First-principles data

CdZn7S7Se (space group No. 156) was studied in PBEsol+D3(BJ), where its unit cell volume equals 313.7 Å³ and its number of formula units Z equals 1.
Mg4Nb4FeRu3Ni4 (space group No. 215) was studied in DFT (r2SCAN), where its unit cell volume (Z = 1) equals 229.5 Å³ and its volume per atom equals 14.34 Å³.
wurtzite CdS (space group No. 186) was studied in Stillinger-Weber (force field), where its cell volume (4 atoms) equals 99.33 Å³ and its volume per atom equals 24.83 Å³.
Within DFT (r2SCAN), Rb2TeO3 (space group P-3) is found to have a cell volume of 275.0 Å³ and a number of atoms in the cell of 12.
Within rev-vdW-DF2, GeBi4Te7 (space group P-3m1) is found to have a unit-cell volume (Z = 1) of 399.6 Å³ and a volume per atom of 33.30 Å³.
Y3Te2S (space group No. 164) was studied in vdW-DF-cx, where its unit cell volume (Z = 1) equals 154.0 Å³ and its volume per atom equals 25.67 Å³.
Hf3GeO8 (space group No. 121) was studied in DFT (r2SCAN), where its volume of the unit cell (24 atoms) equals 259.4 Å³.
Y3C2Cl (space group No. 164) was studied in DFT (r2SCAN), where its volume of the unit cell (Z = 1) equals 113.0 Å³.
Within DFT (r2SCAN), Li2LuTl (space group Fm-3m) is found to have a cell volume of 302.4 Å³ and a number of atoms in the cell of 16.
Ti2SnO6 (space group No. 136) was studied in r2SCAN+rVV10, where its unit-cell volume (18 atoms) equals 196.0 Å³.
V2Se (space group P4/nmm) was studied in rev-vdW-DF2, where its volume of the conventional unit cell (6 atoms) equals 95.79 Å³.
Within DFT (r2SCAN), YCrPaO6 (space group P312) is found to have a cell volume of 115.7 Å³ and a number of formula units Z of 1.
Ba2SnBiO6 (space group No. 225) was studied in TPSS, where its volume of the conventional unit cell (40 atoms) equals 628.4 Å³ and its volume per atom equals 15.71 Å³.
W2AlNi (space group No. 25) was studied in r2SCAN+rVV10, where its volume of the unit cell (Z = 1) equals 56.63 Å³.
LaZn (space group No. 221) was studied in PET-OMAD-S (machine-learned potential), where its conventional cell volume (Z = 1) equals 49.72 Å³.
Within hybrid DFT (HSE06), Sc2S3 (space group No. 62) is found to have a conventional cell volume (20 atoms) of 369.2 Å³.
Cd3ZnSe3Te (space group No. 8) was studied in Stillinger-Weber (force field), where its unit cell volume equals 445.4 Å³ and its number of formula units Z equals 2.
Hf3Co2Au (space group No. 123) was studied in DFT (r2SCAN), where its unit cell volume (6 atoms) equals 102.5 Å³.
B1 CrN was studied in r2SCAN+U, where its cell volume (8 atoms) equals 72.32 Å³.
Within DFT (r2SCAN), Y3NiGa3Ge2 (space group No. 189) is found to have a unit cell volume (9 atoms) of 173.0 Å³ and a volume per atom of 19.22 Å³.
Within DFT-PBEsol, PdSb2 (space group No. 15) is found to have a unit cell volume (Z = 4) of 294.9 Å³.
Within HSE06+D3, Cs3Nb2AsSe11 (space group No. 9) is found to have a volume of the unit cell (68 atoms) of 1996 Å³ and a volume per atom of 29.35 Å³.
Within PBEsol+D3, CsKTeF6 (space group No. 149) is found to have a unit cell volume of 204.6 Å³, a number of atoms in the cell of 9 and a volume per atom of 22.74 Å³.
Within r2SCAN+rVV10, C10H10Br2Cl4CoN2 (space group No. 2) is found to have a unit cell volume of 805.6 Å³, a number of atoms in the cell of 58 and a volume per atom of 13.89 Å³.